Computed values

According to DFT-r2SCAN, CsBr2 (C2/m) has a volume of the unit cell (12 atoms) of 542.9 Å³.
According to r2SCAN+rVV10, Na4SnS4 (sodium orthothiostannate) (P-42_1c) has a volume of the unit cell (18 atoms) of 417.6 Å³.
According to DFT-PBEsol, MnAlSi (Pnma) has a volume of the unit cell (Z = 4) of 142.3 Å³.
According to WC, LiBiF6 (lithium hexafluorobismuthate) (R-3) has a volume of the unit cell (hexagonal axes) of 348.3 Å³, a number of atoms in the cell of 24 and a volume per atom of 14.51 Å³.